compound  space group  functional  remark  result
BaCaNb₂O₆  #123  PBEsol  -  cell volume V (10 atoms) 130.6 Å³
Pb₂HfZrO₆  #160  SevenNet-l3i5+D3(BJ) (machine-learned potential)  -  cell volume V (hexagonal axes, 30 atoms) 439.7 Å³
MgZn3Se3Te  P3m1  HSE06  -  cell volume V 203.4 Å³; number of formula units Z 1; volume per atom 25.43 Å³
NbV₃Si₃Ge  #6  PBEsol  -  cell volume V (8 atoms) 110.9 Å³; volume per atom 13.86 Å³
V3S5Se  P3m1  rVV10  -  cell volume V (Z = 1) 164.5 Å³
SrZnCl₄  #88  PBEsol  -  cell volume V 591.2 Å³; number of formula units Z 4
IrSiTe  P21/c  r2SCAN  -  cell volume V 233.5 Å³; number of atoms in the cell 12; volume per atom 19.46 Å³
Ag₂CuSbS₄  #82  HSE12  -  cell volume V (16 atoms) 364.0 Å³
LiNi₄Ga  #38  PBE  -  cell volume V 136.3 Å³; number of atoms in the cell 12; volume per atom 11.36 Å³
Sn₄SeS₃Te₄  #8  LDA  doubtful: it relaxed to a cell whose proportions differ from the given one's by over 8%  cell volume V 638.9 Å³; number of formula units Z 2; volume per atom 26.62 Å³
Sr₂CaWO₆  #44  r2SCAN  -  cell volume V 283.0 Å³; number of formula units Z 2; volume per atom 14.15 Å³
ScB5N6  Cm  rev-vdW-DF2  -  cell volume V 199.2 Å³; number of formula units Z 2
MoOs3  Pmmn  PBEsol  -  cell volume V 113.7 Å³; number of atoms in the cell 8
NbZr5N6  C2/m  LDA  -  cell volume V (Z = 2) 274.3 Å³
Ba5Sb3H  P63/mcm  PBE  -  cell volume V (18 atoms) 675.9 Å³
RhCuAl2  P4/mmm  LDA  -  cell volume V (Z = 1) 50.99 Å³
Na3TcBr7  Cm  r2SCAN+rVV10  -  cell volume V (Z = 2) 625.0 Å³
Sr₂InN  #63  r2SCAN  -  cell volume V (Z = 4) 417.9 Å³; volume per atom 26.12 Å³
Heusler Ni₂VSn  -  HSE06  -  cell volume V 221.0 Å³; number of atoms in the cell 16
NbRuNiAl  #216  SG4  -  cell volume V (Z = 4) 221.7 Å³
GaAl3N4  P3m1  r2SCAN  -  cell volume V 85.21 Å³; number of formula units Z 1
PbSn₄SeTe₄  #107  PET-MAD-S 1.6 (machine-learned potential)  -  cell volume V 644.6 Å³; number of atoms in the cell 20
gamma-copper monoiodide  #216  PET-OMAD-S (machine-learned potential)  -  cell volume V (Z = 4) 211.3 Å³; volume per atom 26.42 Å³
Ag₂CuPS₄  #5  PBEsol  -  cell volume V 308.0 Å³; number of formula units Z 2